DFT results

YNiAl (P-62m) by PET-OMat-S (machine-learned potential) → unit cell volume (9 atoms) 163.4 Å³, volume per atom 18.16 Å³
yttrium thiophosphate (No. 12) by r2SCAN+rVV10 → conventional cell volume 595.2 Å³, number of atoms in the cell 24
MgGeSe₂ (No. 164) by r2SCAN meta-GGA → unit cell volume (Z = 1) 87.60 Å³
Bi3RuNb12O36 (Pm) by r2SCAN meta-GGA → unit cell volume 658.3 Å³, number of formula units Z 1
Sc2ZrMoN4 (P-1) by r2SCAN meta-GGA → cell volume (Z = 2) 178.4 Å³, volume per atom 11.15 Å³
Zr₆RuTeSe (No. 174) by PET-OMat-S (machine-learned potential) → conventional cell volume (9 atoms) 188.1 Å³
Fe2Ga2Se5 (C2/m) by r2SCAN+rVV10 → conventional cell volume 395.8 Å³, number of formula units Z 2, volume per atom 21.99 Å³
SrRu2GeAs (I4mm) by MACE-MPA-0 (machine-learned potential) → unit-cell volume (10 atoms) 199.2 Å³
SrHfN₂ (No. 129) by HSE06 hybrid DFT → unit cell volume 133.3 Å³, number of atoms in the cell 8, volume per atom 16.66 Å³
Pt₂RhO₆ (No. 136) by r2SCAN meta-GGA → unit-cell volume (18 atoms) 192.8 Å³
GdZn₇Ni₁₁AlO₃₂ (No. 8) by r2SCAN+U → unit-cell volume 1030 Å³, number of formula units Z 2
ZrTi₂O (No. 65) by DFT (PBEsol) → unit cell volume (8 atoms) 115.2 Å³
BaAg₃Al₂ (No. 63) by r2SCAN meta-GGA → conventional cell volume (24 atoms) 537.4 Å³
LiPt₃Cu (No. 156) by r2SCAN meta-GGA → volume of the conventional unit cell 70.10 Å³, number of formula units Z 1
Ba₄Co₂Ag₂CN (No. 139) by DFT (PBEsol) → conventional cell volume (Z = 2) 466.0 Å³
Sr₂CaTl₂As₄ (No. 12) by DFT (PBEsol) → conventional cell volume (Z = 2) 480.5 Å³